Calculated properties

crystal, symmetry, case, method, remark, result
Rb2In2B2P4O16(OH)2, P-1, -, HSE06 hybrid DFT, -, theoretical band gap 6.26 eV
TaZr2S5Se, P3m1, -, r2SCAN+D3(BJ), -, lowest optical phonon at the zone centre (negative if imaginary) 19.29 cm⁻¹
tetragonal Nd2MoO6, I41/acd, -, r2SCAN meta-GGA, -, hole mass (in the ab plane) 1.6 m_e
strontium metavanadate (SrV2O6), C2/m, cell parameters taken from BaV2O6, PET-OMat-S (machine-learned potential), -, lowest optical phonon at the zone centre (negative if imaginary) 85.69 cm⁻¹
Zn2Pt3O8, C2/m, electrons as charge carriers, HSE06 + SOC, -, highest power factor over relaxation time (300 K) 17 ×10¹⁰ W/(m K² s); highest power factor over relaxation time (600 K) 39 ×10¹⁰ W/(m K² s); highest power factor over relaxation time (900 K) 51 ×10¹⁰ W/(m K² s)
La5AgSe8, I-4, electrons, HSE06 + SOC, -, highest power factor over relaxation time (300 K) 4.2 ×10¹⁰ W/(m K² s); highest power factor over relaxation time (600 K) 13 ×10¹⁰ W/(m K² s); highest power factor over relaxation time (900 K) 24 ×10¹⁰ W/(m K² s)
Zr3Ru3Ir3AlIn2, Imm2, -, DFT (PBEsol), -, theoretical band gap 0.00 eV
TiRuSb, Pnma, -, r2SCAN meta-GGA, -, "electrons per atom (filled shells, Ti 3d) 2.9; band centre from the Fermi level (filled shells, Ti 3d) -2.07 eV; electrons per atom (filled shells, Ru 4d) 7.6; band centre from the Fermi level (filled shells, Ru 4d) -2.69 eV; electrons per atom (filled shells, Sb 5s) 1.5; band centre from the Fermi level (filled shells, Sb 5s) -10.81 eV"
Sc2RhPt, P4/mmm, -, r2SCAN meta-GGA, -, plasma frequency 5.97 eV; rms Fermi velocity 6.91 ×10⁵ m/s; resistivity times mean free path 10.3 ×10⁻¹⁶ Ω m²; lowest plasma frequency 5.44 eV; highest plasma frequency 6.91 eV; resistivity times mean free path along best axis 8.11 ×10⁻¹⁶ Ω m²
TaNb2Mn3(103) surface, P4/mmm, terminated by TaNb2Mn3 over TaNb2Mn3, r2SCAN meta-GGA, -, work function 4.60 eV
NiCrSbO6, P42nm, -, r2SCAN+U, -, Neel temperature 167 K; mean field temperature 246 K; Curie Weiss temperature 104 K; magnon bandwidth 140 meV; fastest magnon speed 13 km/s
NiMnSc2O6, P21/c, -, r2SCAN+U, -, shear modulus 95 GPa; Young's modulus 246 GPa
Ag2AsS3, Imm2, -, r2SCAN meta-GGA, -, "band centre from the Fermi level (filled shells, S 3p) -3.16 eV"
Ir2InAl, P4/mmm, -, r2SCAN meta-GGA, -, energy of formation -0.58 eV per atom
wurtzite gallium(III) nitride, -, B–Ca complex (B_Ga–Ca_Ga), HSE06 hybrid DFT, -, transition level above valence band (+1/0) 0.04 eV; transition level below conduction band (+1/0) 3.15 eV; transition level above valence band (0/-1) 1.05 eV; transition level below conduction band (0/-1) 2.15 eV
Bi7SbSe12, Pm, cell parameters taken from Bi7SbS12, r2SCAN+D3(BJ), -, hole mass (harmonic mean over directions) 0.581 m_e
NiIr4CuGa2, P4/mmm, -, r2SCAN meta-GGA, -, absorption of a small sphere in water (400 to 700 nm) 14 μm²/μm³; absorption of a small sphere in water (700 to 1350 nm) 5.5 μm²/μm³
TaOBrCl2, C2/m, -, HSE06 hybrid DFT, -, theoretical least direct gap 3.83 eV; theoretical band gap with spin-orbit coupling 3.66 eV; theoretical least direct gap with spin-orbit coupling 3.73 eV
2H-tungsten diselenide, -, P–vacancy complex (P_Se–V_W), r2SCAN meta-GGA, P_Se–v_W can rearrange into a lower defect, "lowest energy found relative to the nearest pair (charge -1, 4.14 Å apart) 0.27 eV; lowest energy found relative to the nearest pair (charge -1, 4.81 Å apart) 0.51 eV; lowest energy found relative to the nearest pair (charge -1, 5.28 Å apart) 0.22 eV"
KHSO5·H2O, C2/c, -, r2SCAN+rVV10, -, shear modulus 12.1 GPa; Young's modulus 31.3 GPa; Poisson ratio 0.30; density 2.25 g/cm³; hydrostatic bulk modulus 25.1 GPa; universal anisotropy index 0.62
Ti3Ir, Fm-3m, -, r2SCAN meta-GGA, -, nearest neighbours (Ti–Ir) 2.73 Å; nearest neighbours (Ti–Ti) 2.73 Å
LaPt2Al4Si, P4/nmm, -, r2SCAN meta-GGA, -, interband ε2 (3 eV) 11; interband ε2 (5 eV) 8.0
Cs5AtBr4, Immm, -, r2SCAN+rVV10, -, energy of formation -1.92 eV per atom
CrPd4Au3, I4/mmm, antiferromagnetic order between adjacent (110) planes, DFT (PBEsol), -, density 14.52 g/cm³; mean distance to the nearest neighbour 2.744 Å